DFT results

Compound & Symmetry & Case & Functional & Remark & Result \\
\hline
Br$_{6}$MgTh & C2/m, No. 12 & - & rVV10 & - & lowest q = 0 optical phonon frequency ν$_{opt}$ (minus sign if imaginary) 37.49 cm-1 \\
CsRbK2I4 & P2/m & at 1 GPa & r²SCAN & - & lowest q = 0 optical phonon frequency ν$_{opt}$ (minus sign if imaginary) 22.58 cm-1; ε$_{∞}$ (isotropic average) 2.804; n$_{∞}$ (orientational average) 1.674 \\
Mg$_{4}$RbSb$_{3}$ & P4/mmm, No. 123 & - & GGA-PBEsol & - & lowest q = 0 optical phonon frequency ν$_{opt}$ (minus sign if imaginary) 42.31 cm-1 \\
AgBaLaS$_{3}$ & Cmcm, No. 63 & -1.5% uniaxial strain parallel to [001] & HSE06 & - & lowest q = 0 optical phonon frequency ν$_{opt}$ (minus sign if imaginary) 46.42 cm-1 \\
Bi4S4I3Cl & Cm & on the lattice of Bi4Se4I3Cl & PET-OMat-S+D3(BJ) (machine-learned potential) & - & lowest q = 0 optical phonon frequency ν$_{opt}$ (minus sign if imaginary) 14.50 cm-1 \\
CoNi$_{3}$ & R$\bar{3}$m, No. 166 & ε$_{biax}$ = +1.6% in the (0001) plane & EAM (force field) & - & lowest q = 0 optical phonon frequency ν$_{opt}$ (minus sign if imaginary) 57.40 cm-1 \\
Pt6SiGe3 & C2/m & +0.8% uniaxial strain along [100] & r²SCAN & - & lowest q = 0 optical phonon frequency ν$_{opt}$ (minus sign if imaginary) 45.74 cm-1 \\
I$_{2}$K & R$\bar{3}$m, No. 166 & - & GGA-PBEsol & - & lowest q = 0 optical phonon frequency ν$_{opt}$ (minus sign if imaginary) 17.69 cm-1; ε$_{∞}$ (isotropic average) 4.324; n$_{∞}$ (orientational average) 2.079 \\
ordered W$_{0.4}$Mo$_{0.6}$N & P$\bar{6}$m2, No. 187 & - & PET-MAD-S 1.6 (machine-learned potential) & - & lowest q = 0 optical phonon frequency ν$_{opt}$ (minus sign if imaginary) 44.22 cm-1 \\
Ba4CaSe5 & R-3m & on the lattice of Ba4CaTe5 & r²SCAN & - & lowest q = 0 optical phonon frequency ν$_{opt}$ (minus sign if imaginary) 26.35 cm-1 \\
Cl$_{6}$InRbZn & P312, No. 149 & - & PBEsol+D3 & - & lowest q = 0 optical phonon frequency ν$_{opt}$ (minus sign if imaginary) 39.37 cm-1 \\
PbSe$_{2}$ (lead diselenide) & Pa$\bar{3}$, No. 205 & - & SevenNet-0 (machine-learned potential) & - & lowest q = 0 optical phonon frequency ν$_{opt}$ (minus sign if imaginary) 17.64 cm-1 \\
CsKO & C2/m, No. 12 & - & MACE-MPA-0 (machine-learned potential) & - & lowest q = 0 optical phonon frequency ν$_{opt}$ (minus sign if imaginary) 43.82 cm-1 \\
KO$_{2}$Rh & P$\bar{3}$m1, No. 164 & - & MACE-MPA-0 (machine-learned potential) & - & lowest q = 0 optical phonon frequency ν$_{opt}$ (minus sign if imaginary) 77.46 cm-1 \\
AgGa$_{2}$Hf$_{3}$ & P4/mmm, No. 123 & - & GGA-PBEsol & - & lowest q = 0 optical phonon frequency ν$_{opt}$ (minus sign if imaginary) 65.94 cm-1 \\
ordered Ba$_{0.5}$Sr$_{0.5}$ZnGe & P$\bar{3}$m1, No. 164 & - & GGA-PBEsol & - & lowest q = 0 optical phonon frequency ν$_{opt}$ (minus sign if imaginary) 70.31 cm-1 \\
Ir$_{8}$Mo & I4/mmm, No. 139 & - & GFN1-xTB (tight binding) & - & lowest q = 0 optical phonon frequency ν$_{opt}$ (minus sign if imaginary) 23.66 cm-1 \\
ordered SrRu$_{2}$GeAs$_{0.5}$P$_{0.5}$ & Amm2, No. 38 & ε$_{biax}$ = +1% in the (100) plane & MACE-MPA-0 (machine-learned potential) & - & lowest q = 0 optical phonon frequency ν$_{opt}$ (minus sign if imaginary) 84.77 cm-1 \\
elemental silicon-III & - & -1.5% uniaxial strain parallel to [001] & r²SCAN & - & lowest q = 0 optical phonon frequency ν$_{opt}$ (minus sign if imaginary) 174.0 cm-1 \\
AgAl$_{4}$Ni$_{3}$ & Cmmm, No. 65 & - & SevenNet-l3i5 (machine-learned potential) & doubtful: it relaxed to a cell whose proportions differ from the given one's by over 8% & lowest q = 0 optical phonon frequency ν$_{opt}$ (minus sign if imaginary) 57.86 cm-1 \\
ordered In$_{0.25}$Ga$_{0.5}$Al$_{0.25}$Sb & R3m, No. 160 & - & r²SCAN & - & lowest q = 0 optical phonon frequency ν$_{opt}$ (minus sign if imaginary) 33.76 cm-1; average lattice thermal conductivity at 300 K 15.43 W/m·K; κ$_{L}$ perpendicular to c at 300 K 17.60 W/m·K; mean κ$_{lat}$ of the monoisotopic crystal at T = 300 K 15.67 W/m·K \\
ordered Rh$_{2}$Ga$_{0.5}$Al$_{0.5}$Sn & Pmmm, No. 47 & fixed Co$_{4}$GaAlSn$_{2}$ cell & GGA-PBEsol & - & lowest q = 0 optical phonon frequency ν$_{opt}$ (minus sign if imaginary) 35.69 cm-1 \\
Cr$_{2}$Hf & Fd$\bar{3}$m, No. 227 & - & LDA & - & lowest q = 0 optical phonon frequency ν$_{opt}$ (minus sign if imaginary) 168.4 cm-1 \\
ordered Cd$_{0.25}$Zn$_{0.75}$Se & P$\bar{4}$m2, No. 115 & ε$_{biax}$ = +0.75% in the (110) plane & r²SCAN & - & lowest q = 0 optical phonon frequency ν$_{opt}$ (minus sign if imaginary) 44.88 cm-1 \\